First-principles data

| compound | theory | remark | result |
|---|---|---|---|
| AlGaAs2(001) (P-4m2) [zincblende (100)]/ZnSnSb2(100) (I-42d) interface | r2SCAN+rVV10 with HSE06 band edges | - | valence offset (film less substrate) -0.91 eV; conduction offset (film less substrate) 0.48 eV |
| Ca3VN3(001) (Cmcm)/MgGeP2(110) (I-42d) interface | r2SCAN+rVV10 with HSE06 band edges | - | valence offset (film less substrate) -0.0808 eV; conduction offset (film less substrate) -0.259 eV |
| ZnO(10-10) (P63mc)/ZnSiN2(100) (Pna21) interface | r2SCAN+rVV10 with HSE06 band edges | - | valence offset (film less substrate) -0.721 eV; conduction offset (film less substrate) -3.08 eV |
| ZnSnSb2(110) (I-42d)/CdZnTe2(112) (P-4m2) [zincblende (110)] interface, coincidence cell 2 | r2SCAN+rVV10 with dielectric-dependent hybrid r2SCAN band edges | not checked against measurements | valence offset (film less substrate) 0.88 eV; conduction offset (film less substrate) -0.61 eV |
| Fm-3m SrSe(100) on Fm-3m ZrO2(111), fit 2 | r2SCAN+rVV10 with HSE06 band edges | - | valence offset (film less substrate) 2.30 eV; conduction offset (film less substrate) 0.244 eV |
| As2Te3(001) (C2/m)/In4Sn3O12(001) (P-1) interface | r2SCAN+rVV10 with HSE06 band edges | - | valence offset (film less substrate) 2.97 eV; conduction offset (film less substrate) 0.85 eV |
| HfSe3(10-1) (P21/m)/InP(110) (F-43m) interface | r2SCAN+rVV10 with HSE06 band edges | - | valence offset (film less substrate) 1.42 eV; conduction offset (film less substrate) 0.868 eV |
| InOF(100) (Fddd)/CuGaSe2(110) (I-42d) interface | r2SCAN+rVV10 with HSE06 band edges | - | valence offset (film less substrate) -2.89 eV; conduction offset (film less substrate) -1.11 eV |
| NaCl(100) (Fm-3m)/Ba2In2O5(100) (Ima2) interface | r2SCAN+rVV10 with HSE06 band edges | - | valence offset (film less substrate) -1.14 eV; conduction offset (film less substrate) 3.37 eV |
| InAs(100) (F-43m)/YInO3(10-10) (P63cm) interface | r2SCAN+rVV10 with HSE06 band edges | - | valence offset (film less substrate) 2.59 eV; conduction offset (film less substrate) -0.69 eV |
| Ga2AsP(112) (P-4m2) [zincblende (110)]/Ge(110) (Fd-3m) interface, coincidence cell 2 | r2SCAN+rVV10 with HSE06 band edges | not checked against measurements | valence offset (film less substrate) -0.79 eV; conduction offset (film less substrate) 0.30 eV |
| Cmcm Ta3N5(110) on P63mc AlN(11-20) | r2SCAN+rVV10 with HSE06 band edges | - | valence offset (film less substrate) 0.47 eV; conduction offset (film less substrate) -2.94 eV |
| Ge2Sb2Te5(0001) (P-3m1)/GeS(100) (Pnma) interface | r2SCAN+rVV10 with HSE06 band edges | - | valence offset (film less substrate) 0.36 eV; conduction offset (film less substrate) -1.00 eV |
| Y2O3(110) (Ia-3)/HfO2(110) (Fm-3m) interface | r2SCAN+rVV10 with HSE06 band edges | - | valence offset (film less substrate) -0.740 eV; conduction offset (film less substrate) -0.494 eV |
| I4/mmm Sr2ZnN2(001) on Pnma Sb2Se3(100) | r2SCAN+rVV10 with HSE06 band edges | - | valence offset (film less substrate) 0.837 eV; conduction offset (film less substrate) 1.12 eV |
| CaF2(111) (Fm-3m)/Bi2Ti4O11(201) (C2/c) interface | r2SCAN+rVV10 with HSE06 band edges | - | valence offset (film less substrate) -2.47 eV; conduction offset (film less substrate) 3.47 eV |
| CuCl(100) (F-43m)/BiVO4(010) (C2/c) interface | r2SCAN+rVV10 with HSE06 band edges | - | valence offset (film less substrate) 1.78 eV; conduction offset (film less substrate) 1.01 eV |
| MgSe2(110) (Pa-3)/SrTiO3(110) (Pm-3m) interface, coincidence cell 2 | r2SCAN+rVV10 with HSE06 band edges | - | valence offset (film less substrate) 2.15 eV; conduction offset (film less substrate) 1.48 eV |
| MgO(100) (Fm-3m)/B6As(10-11) (R-3m) interface | r2SCAN+rVV10 with HSE06 band edges | - | valence offset (film less substrate) 0.575 eV; conduction offset (film less substrate) 3.88 eV |
| InGaP2(001) (P-4m2) [zincblende (100)]/ZnSiAs2(100) (I-42d) interface, coincidence cell 4 | r2SCAN+rVV10 with HSE06 band edges | not checked against measurements | valence offset (film less substrate) -0.27 eV; conduction offset (film less substrate) -0.18 eV |
| Pm-3m SrTiO3(110) on P21/c Ca3WO6(010) | r2SCAN+rVV10 with HSE06 band edges | - | valence offset (film less substrate) 0.57 eV; conduction offset (film less substrate) -0.72 eV |
| P63mc InN(10-10) on F-43m BAs(111)A, fit 2 | r2SCAN+rVV10 with HSE06 band edges | - | valence offset (film less substrate) -0.946 eV; conduction offset (film less substrate) -2.02 eV |
| AgCuS(010) (Cmcm)/CdS(110) (F-43m) interface | r2SCAN+rVV10 with HSE06 band edges | - | valence offset (film less substrate) 1.76 eV; conduction offset (film less substrate) 0.78 eV |
| InSb(110) (F-43m)/Th3Sb4(110) (I-43d) interface | r2SCAN+rVV10 with HSE06 band edges | - | valence offset (film less substrate) -0.02 eV; conduction offset (film less substrate) -0.07 eV |
| AlGaAs2(100) (P-4m2) [zincblende (110)]/RbO(001) (Immm) interface | r2SCAN+rVV10 with HSE06 band edges | - | valence offset (film less substrate) -0.52 eV; conduction offset (film less substrate) -2.27 eV |
| PbSe(110) (Fm-3m)/LaAlO3(11-20) (R-3c) interface | r2SCAN+rVV10 with HSE06 band edges | - | valence offset (film less substrate) 2.67 eV |
| Bi2SiO5(100) (Cmc21)/GaAs(110) (F-43m) interface | r2SCAN+rVV10 with HSE06 band edges | - | valence offset (film less substrate) -2.40 eV |
| CuAlS2(110) (I-42d)/ZnS(110) (F-43m) interface | r2SCAN+rVV10 with HSE06 band edges | - | valence offset (film less substrate) 0.62 eV |
| BaTe2(112) (I4/mcm)/CdSiAs2(110) (I-42d) interface | r2SCAN+rVV10 with HSE06 band edges | - | valence offset (film less substrate) 0.404 eV; conduction offset (film less substrate) 0.0301 eV |
| MgCl2(0001) (P-3m1)/Rb2TeCl6(111) (Fm-3m) interface | r2SCAN+rVV10 with HSE06 band edges | - | valence offset (film less substrate) -2.53 eV; conduction offset (film less substrate) 1.39 eV |
| Rb2HgO2(001) (I4/mmm)/Ga2Se3(010) (Cc) interface | r2SCAN+rVV10 with HSE06 band edges | - | valence offset (film less substrate) 1.09 eV; conduction offset (film less substrate) 2.43 eV |
| ZnSnP2(100) (I-42d)/Ga2AsP(001) (P-4m2) [zincblende (100)] interface, coincidence cell 4 | r2SCAN+rVV10 | not checked against measurements | valence offset (film less substrate) -0.10 eV; conduction offset (film less substrate) -0.20 eV |